- Mg3ZnTe4 in P-43m: r2SCAN mixing enthalpy with respect to F-43m ZnTe and F-43m MgTe 13.48 meV atom⁻¹